Computed values

- niobium tungsten titanium carbide NbWTiC₃ (space group Cm): PBEsol (remark: doubtful) phonon-limited resistivity at 300 K 140.2 μΩ cm
- Ho(CH₃ON)₂(HCO₂)₃ (space group C2): r2SCAN static dielectric constant 6.2
- film of cubic NiMnSb(100) on cubic MgRh₂O₄(100): r2SCAN+rVV10 (remark: this method failed a lab check: work of separation) work of separation 3.39 J/m²
- Mg₂AsP₃ (space group C2): PBEsol formation energy -0.35 eV/atom